Formula	Symmetry	Method	Sensor FOM (clamped thin film) [GV/m]
CrAl<sub>3</sub>O<sub>6</sub>	R3, rhombohedral	derived from Berry phases under strain for piezoelectricity (r2SCAN+U, with HSE06's ε∞)	3.3